Calculated properties

| Crystal | Symmetry | Case | Method | Result |
|---|---|---|---|---|
| ZrTi2NiSi4 | Pm | - | SevenNet-0 (machine-learned potential) | E_f -0.67 eV/atom |
| Ba2TaMoN5 (barium tantalum molybdenum nitride) | No. 36 | - | r2SCAN | energy above the ground-state hull 60 meV/atom; cohesive energy E_c 5.64 eV/atom; volumetric mass density 6.86 g cm⁻³; formation energy with SOC -1.012 eV/atom |
| MnNiSb2 (manganese nickel antimonide) | No. 164 | - | r2SCAN | volumetric mass density 7.69 g cm⁻³; signed distance to the hull of all other phases (positive above) 74 meV/atom; cohesive energy E_c 3.45 eV/atom; density of states at the Fermi level 0.57 per eV per atom |
| AgMnPdO4 (silver manganese palladium oxide) | No. 74 | at 600 K | r²SCAN+U | κ_L,a 2.5 W m⁻¹ K⁻¹; lattice thermal conductivity along the b axis 3.2 W m⁻¹ K⁻¹; lattice thermal conductivity along [001] 1.8 W m⁻¹ K⁻¹ |